With DFT (r2SCAN), we obtain for Ba₂PbB₆O₁₂ (#148) an energy above the ground-state hull of 10 meV/atom, a cohesive energy of the solid of 6.40 eV atom⁻¹, a density of 4.36 g/cc and a formation energy E_f calculated with spin–orbit coupling (SOC) of -2.667 eV atom⁻¹. With HSE06 + SOC, we obtain for mobile electrons in BaYAuTe₂Se (#63) a highest power factor normalised by the relaxation time at room temperature of 3.8 ×10¹⁰ W/(m K² s), a highest power factor normalised by the relaxation time at 600 K of 12 ×10¹⁰ W/(m K² s) and a highest power factor normalised by the relaxation time at 900 K of 23 ×10¹⁰ W/(m K² s).